DFT results

Within r2SCAN, Al2 B1 Ga1 P4 (P3m1) is found to have a conventional cell volume of 146.0 Å³, a number of atoms in the cell of 8 and a volume per atom of 18.25 Å³.